[r²SCAN+rVV10 with HSE06 band edges] cubic BaSnO3(110) covered by chalcopyrite CuAlTe2(110): valence offset (film less substrate) = 2.84 eV, conduction offset (film less substrate) = 2.37 eV
[r²SCAN+rVV10 with HSE06 band edges] tetragonal MgSiAs2(001) covered by rock-salt LiI(100), fit 2: valence offset (film less substrate) = -1.73 eV, conduction offset (film less substrate) = 1.47 eV
[r²SCAN+rVV10 with HSE06 band edges] ferroelectric orthorhombic ZrO2(100) covered by cubic C(100): valence offset (film less substrate) = 3.37 eV, conduction offset (film less substrate) = 3.18 eV
[r²SCAN+rVV10 with HSE06 band edges] orthorhombic GeAsSe(001) covered by orthorhombic Rb2PtS2(001): valence offset (film less substrate) = 1.45 eV, conduction offset (film less substrate) = 1.58 eV
[r²SCAN+rVV10 with HSE06 band edges] P63/mmc MoS2(0001) on Fm-3m CeO2(111): valence offset (film less substrate) = 1.33 eV, conduction offset (film less substrate) = -0.70 eV
[r²SCAN+rVV10 with HSE06 band edges] cubic Cu3TaSe4(100) covered by tetragonal Ba2OTe(001): valence offset (film less substrate) = 0.436 eV, conduction offset (film less substrate) = 0.457 eV
[r²SCAN+rVV10 with HSE06 band edges] I-42d AgAlTe2(101) on R-3m NaYS2(10-14): valence offset (film less substrate) = 1.24 eV, conduction offset (film less substrate) = 0.0237 eV
[r²SCAN+rVV10 with HSE06 band edges] Pbca HfO2(010) on Ibam Ba2ZnBi2(010): valence offset (film less substrate) = -5.08 eV, conduction offset (film less substrate) = 0.90 eV
[r²SCAN+rVV10 with HSE06 band edges] Fm-3m MgO(100) on F-43m ScPtSb(100): valence offset (film less substrate) = -3.29 eV, conduction offset (film less substrate) = 2.62 eV
[r²SCAN+rVV10 with HSE06 band edges] F-43m AlP(111)A on F-43m GaP(111)B, fit 3: valence offset (film less substrate) = -0.652 eV, conduction offset (film less substrate) = -0.600 eV; vs experimental value: the interface of AlP with GaP (zincblende): valence band offset = 0.55 eV (GaP's edge is the higher)
[r²SCAN+rVV10 with HSE06 band edges] InSe(0001) (P63/mmc) covered by cubic BAs(111)B: valence offset (film less substrate) = 0.461 eV, conduction offset (film less substrate) = 1.09 eV
[r²SCAN+rVV10 with HSE06 band edges] cubic Si(100) covered by orthorhombic GaO2H(100): valence offset (film less substrate) = -3.62 eV, conduction offset (film less substrate) = 0.789 eV
[r²SCAN+rVV10 with HSE06 band edges] P4/nmm SnO(001) on Pm-3m SrTiO3(100): valence offset (film less substrate) = 1.80 eV, conduction offset (film less substrate) = -1.29 eV
[r²SCAN+rVV10 with HSE06 band edges] rhombohedral BaGeF6(11-20) covered by trigonal Ge2Sb2Te5(0001): valence offset (film less substrate) = 6.08 eV, conduction offset (film less substrate) = -2.14 eV
[r²SCAN+rVV10 with dielectric-dependent hybrid r²SCAN band edges] I-42d CuGaSe2(110) on P-4m2 Ga2AsP(112) [zincblende (110)], fit 2 (remark: not checked against measurements): valence offset (film less substrate) = 0.00 eV, conduction offset (film less substrate) = -0.53 eV
[r²SCAN+rVV10 with HSE06 band edges] perovskite YScO3(001) covered by orthorhombic CaZrO3(001): valence offset (film less substrate) = -0.522 eV, conduction offset (film less substrate) = -1.19 eV